Computed values

C10H5BrCl2N2 [P21] | r2SCAN+rVV10 | bulk modulus B 13 GPa
BaNi(SO4)2 [C2/m] | r2SCAN+U | bulk modulus B 57 GPa
WMnCa₂O₆ [R3] | r2SCAN+U | bulk modulus B 124 GPa
SnSr₄As₄ [P4̄3n] | r2SCAN+rVV10 | bulk modulus B 46 GPa
W3Fe [Fm-3m] | DFT-PBEsol (remark: not the ground state) | bulk modulus B 286 GPa
TiIn₂ZnO₆ [R3] | DFT-r2SCAN | bulk modulus B 128 GPa
Zr₃C₂ [R3̄m] | DFT-PBEsol | bulk modulus B 148 GPa
Rh4AgCu [Amm2], on the lattice of Co4AgCu | PET-OMat-S (machine-learned potential) | bulk modulus B 426 GPa